When orthorhombic CuRhBa2 (Amm2) is calculated with r2SCAN, the plasma frequency is 1.79 eV, the rms Fermi velocity is 4.03 ×10⁵ m/s, the resistivity times mean free path is 66.4 ×10⁻¹⁶ Ω m², the lowest plasma frequency is 1.23 eV, the highest plasma frequency is 2.52 eV and the resistivity times mean free path along best axis is 37.9 ×10⁻¹⁶ Ω m².

We ran r2SCAN on rhombohedral InZn17Mg (R3m) and found that its plasma frequency is 6.00 eV, its rms Fermi velocity is 8.40 ×10⁵ m/s, its resistivity times mean free path is 12.4 ×10⁻¹⁶ Ω m², its lowest plasma frequency is 5.88 eV, its highest plasma frequency is 6.06 eV and its resistivity times mean free path along best axis is 12.3 ×10⁻¹⁶ Ω m².

We ran r2SCAN+rVV10 on monoclinic KRbSiSeS2 (C2/m) and found that its mean Bader charge (Rb) is 0.83 e, its mean Bader charge (K) is 0.83 e, its mean Bader charge (Si) is 2.56 e, its mean Bader charge (Se) is -1.32 e and its mean Bader charge (S) is -1.45 e.

We ran r2SCAN+rVV10 on RbTlPuSe3 (P21/m) and found that its calculated least direct gap is 0.49 eV and its calculated band gap with spin-orbit coupling is 0.30 eV.

When a hafnium atom occupying a zirconium lattice site paired with a titanium atom occupying a zirconium lattice site in monoclinic ZrO2 (P21/c) is calculated with HSE06, the transition level above valence band (+1/0) is 0.29 eV, the transition level below conduction band (+1/0) is 4.91 eV, the transition level above valence band (0/-1) is 3.70 eV, the transition level below conduction band (0/-1) is 1.50 eV, the transition level above valence band (-1/-2) is 5.10 eV and the transition level below conduction band (-1/-2) is 0.11 eV.

When tetragonal Ag2BeBr4 (I-42m) is calculated with r2SCAN, the lowest optical phonon at the zone centre (negative if imaginary) is 18.37 cm⁻¹, the mean electronic relative permittivity is 3.428, the long-wavelength refractive index (mean over directions) is 1.851 and the birefringence (extraordinary less ordinary index) is -0.001.

We ran r2SCAN+U on MnScO3 (P63cm) and found that its bulk over shear modulus is 2.40, its longitudinal sound speed is 8.10 km/s, its transverse sound speed is 4.19 km/s, its mean sound speed is 4.69 km/s, its Debye temperature is 628 K and its minimum lattice thermal conductivity is 1.9 W/(m K).

We ran LDA on neutral antisite selenium on the tellurium sublattice (next to 3 W) in orthorhombic MoWSe2Te2 (Pmm2) (24-atom cell) and found that its calculated widest gap near the Fermi level is 0.738 eV and its calculated gap between filled and empty levels is 0.738 eV.

We ran r2SCAN on orthorhombic AlSm2Ge3 (Pnma) and found that its shear modulus is 44 GPa.

We ran r2SCAN+rVV10 on monoclinic CrPdTe4 (C2/m) and found that its energy of formation is -0.34 eV/atom.

We ran r2SCAN+rVV10 on tetragonal GaLa2Te (P4/mmm) and found that its absorption of a small sphere in water (400 to 700 nm) is 24 μm²/μm³ and its absorption of a small sphere in water (700 to 1350 nm) is 11 μm²/μm³.

When LaSnSbO6 (P312) is calculated with HSE06, the net moment is 0.00 μB/atom.